Computed values

[PET-OMAD-S (machine-learned potential)] SrRuSb2 (space group P4/nmm): volume of the conventional unit cell (8 atoms) = 204.4 Å³